DFT results

r2SCAN with HSE06 band edges run on Mg2HfO4 (space group C2/m), O vacancy, site 4i at 0.16 0 0.32 (remark: further charges may be stable) finished: emission width at 300 K (hole capture at charge +1) = 0.72 eV
r2SCAN+rVV10 with HSE06 band edges run on NaLi₂CuBr₄ (space group I4̄2m, No. 121), Vac_Li defect (remark: further charges may be stable) finished: emission width at 300 K (electron capture at charge 0) = 0.36 eV
HSE06 run on Y6MoO12 (space group R-3), interstitial Mo finished: emission width at 300 K (electron capture at charge +6) = 0.71 eV
r2SCAN with HSE06 band edges run on Lu₅GaS₉ (space group P1̄, No. 2), N_S defect, Wyckoff position 2i (0.48, 0.33, 0.04) finished: emission width at 300 K (electron capture at charge 0) = 0.39 eV
r2SCAN with HSE06 band edges run on Ca₃B₂N₄ (space group Pnnm, No. 58), Vac_Ca defect, at (0, 0, 0), Wyckoff 2a (remark: further charges may be stable) finished: emission width at 300 K (electron capture at charge -1) = 0.56 eV
r2SCAN+rVV10 with HSE06 band edges run on ordered GeSe₀.₇₅S₀.₂₅ (space group P1̄, No. 2), Ti_Ge defect, Wyckoff position 2i (0.24, 0.62, 0.62) finished: emission width at 300 K (electron capture at charge +1) = 0.26 eV
r2SCAN with HSE06 band edges run on Bi₇Nb₃O₁₈ (space group P1, No. 1), Cr_Nb defect, at (0.83, 0.64, 0.79), Wyckoff 1a finished: emission width at 300 K (hole capture at charge -2) = 0.55 eV
r2SCAN with HSE06 band edges run on Sn₃O₄ (tritin tetraoxide) (space group P4₂/mbc, No. 135), Vac_O defect, on the 8g position, fractional coordinates 0.33, 0.83, 0.25 (remark: further charges may be stable) finished: emission width at 300 K (electron capture at charge +1) = 0.49 eV